Computed values

| Crystal | Symmetry | Method | Remark | Result | measured |
|---|---|---|---|---|---|
| V₅Ge₃ | I4/mcm, no. 140 | r²SCAN | The state that began with all its spins parallel has lost its moments, and lies 20 meV per spin above this order in r2SCAN, which is far less than parallel spins do in the model. So its spins don't follow the model, and none of these values can be relied on | Neel temperature 424 K; magnetic ordering temperature in the mean-field approximation 660 K; θ_CW -933 K; magnon bandwidth W 507 meV; speed of the fastest magnons 180 km/s | - |
| ScZr₂Fe | Pnma, no. 62 | r²SCAN | - | Neel temperature 132 K; magnetic ordering temperature in the mean-field approximation 183 K; θ_CW -179 K; magnon bandwidth W 73 meV; speed of the fastest magnons 35 km/s | - |
| KMg2FeAlSi3O12 | P1 | r2SCAN+U | - | Neel temperature 4.0 K; magnetic ordering temperature in the mean-field approximation 12 K; θ_CW -14 K; magnon bandwidth W 1.7 meV; speed of the fastest magnons 1.2 km/s; slowest spin-wave velocity v_sw 0.07 km/s | - |
| Ca₃Mn₂Ge₃O₁₂ garnet | I4₁/a, no. 88 | r2SCAN+U | - | Neel temperature 19 K; magnetic ordering temperature in the mean-field approximation 29 K; θ_CW 13 K; magnon bandwidth W 6.3 meV; speed of the fastest magnons 0.95 km/s | Néel temperature 13.5 K (tetragonal garnet) |